Computed values

| Formula | Space group | Case | measured | Method | Remark | Result |
|---|---|---|---|---|---|---|
| Sc3PtZn3Si2 | P-62m | - | - | r²SCAN | - | states at the Fermi level per eV per atom of its element (Sc 3d) 0.66; states at the Fermi level per eV per atom of its element (Pt 5d) 0.10; states at the Fermi level per eV per atom of its element (Zn 3d) 0.012; states at the Fermi level per eV per atom of its element (Si 3p) 0.16 |
| Mg1 O6 Te1 Ti1 | P4_2nm, No. 102 | temperature: 300 | - | Boltzmann equation in PET-MAD, on a structure that the potential relaxed and DFT didn't | - | share of the lattice thermal conductivity that is tunnelling between modes at 300 K by the Boltzmann equation in a learned potential 3.65 %; share of the heat-carrying phonons' scattering that is by four-phonon collisions at 300 K by the Boltzmann equation in a learned potential 2.7 %; free path beyond which half of the heat is carried at 300 K by the Boltzmann equation in a learned potential 59.1 nm; lattice thermal conductivity along a at 300 K by the Boltzmann equation in a learned potential 13.31 W/(m K); lattice thermal conductivity along b at 300 K by the Boltzmann equation in a learned potential 13.31 W/(m K); lattice thermal conductivity along c at 300 K by the Boltzmann equation in a learned potential 13.56 W/(m K) |
| Mg3 O6 Te1 | Ia-3, No. 206 | - | - | r²SCAN | - | shear modulus 87 GPa; Young's modulus 218 GPa |
| Hf2 S4 Se2 Ta1 | C2/m, No. 12 | 2D slab, 4 layers thick | - | SCAN+rVV10 | - | density of states within about 0.2 eV of the Fermi level 0.330 states/eV per atom |
| Bi1 Nb1 O4 | C2/c, No. 15 | - | Bi1 Nb1 O4 (phase not stated): band gap 2.6 eV | HSE | - | calculated band gap 3.52 eV |
| cubic SrZrO3(110)/SnS(100) stack | - | - | - | r2SCAN+rVV10 | - | work of separation 0.504 J/m²; shortest distance across 2.29 Å; interface dipole -0.246 eV |
| ordered PrOBr0.5Cl0.5 | P4mm, No. 99 | - | - | r²SCAN | 4f levels left out | energy above hull 6 meV/atom; density 5.89 g/cm³ |
| Ga1 Pt2 Sb1 Zr2 | I-42d, No. 122 | - | - | r²SCAN | - | hole Frohlich coupling 0.347; hole polaron binding 8.5 meV; hole polaron mass 1.4 m_e; mean longitudinal polar phonon 24 meV |